Simulation summary

crystal & space group & functional & result \\
\hline
Cu2Ge & P-62m & r²SCAN & unit cell volume 118.2 Å³; number of formula units Z 3; volume per atom 13.14 Å³ \\
Hg2Sb2Te5 & P-3m1 & PBE+D3(BJ) & cell volume 264.7 Å³; number of atoms in the cell 9; volume per atom 29.42 Å³ \\
Sr₂Cr₅C₄ & C2/m & GGA-PBE & unit cell volume (Z = 2) 279.4 Å³ \\
LiMg₁₄Hf & Amm2 & r²SCAN & unit cell volume (Z = 2) 711.2 Å³ \\
NbVO₅ & P2₁/m & r2SCAN+D4 & cell volume V 182.0 Å³; number of formula units Z 2 \\
CoMnF4 & Cmmm & r2SCAN+U & volume of the unit cell (Z = 2) 149.5 Å³; volume per atom 12.46 Å³ \\
InAl₃P₄ & Pmm2 & r²SCAN & unit cell volume 173.7 Å³; number of formula units Z 1 \\
Ga₇PSb₆ & I-4m2 & r²SCAN & unit cell volume (Z = 2) 769.8 Å³; volume per atom 27.49 Å³ \\
NaNi₄Sb₁₂ & Im-3 & GGA-PBEsol & cell volume V 769.9 Å³; number of atoms in the cell 34 \\
MnGaSn & I4/mmm & r²SCAN & cell volume V (12 atoms) 226.8 Å³ \\
CdZnTe₂ & P3m1 & LDA & volume of the unit cell (4 atoms) 121.4 Å³; volume per atom 30.36 Å³ \\
SrNiAu2 & R3m & r²SCAN & unit cell volume (hexagonal axes) 268.6 Å³; number of formula units Z 3 \\
Sn₂PbZnSeTe₃ & Amm2 & PET-MAD-S 1.6 (machine-learned potential) & volume of the conventional unit cell (16 atoms) 511.4 Å³ \\
NaLaTi₂O₆ & P2₁/m & r²SCAN & conventional cell volume 244.6 Å³; number of formula units Z 2 \\
WPd₈ & I4/mmm & GFN1-xTB (tight binding) & conventional cell volume 283.3 Å³; number of atoms in the cell 18 \\
VWMo₂ & P4/mmm & r²SCAN & unit cell volume 60.40 Å³; number of atoms in the cell 4 \\